Calculated properties

With r2SCAN, we obtain for Y3Fe7Al2 (space group R-3m) an atomic volume of 16.2 Å^3/atom.